Formula & Symmetry & Theory & Remark & Result \\
\hline
ordered In1.5Ga0.5O3 & #36 & r2SCAN & - & volume per atom 12.1 Å³ per atom \\
TiW(100) [bcc (100)]/trigonal silica(01-11) interface & - & r2SCAN+rVV10 with HSE06 band edges & this method failed a lab check: a barrier's change between two metals on one substrate & n-type SBH 2.68 eV; p-type SBH 5.18 eV \\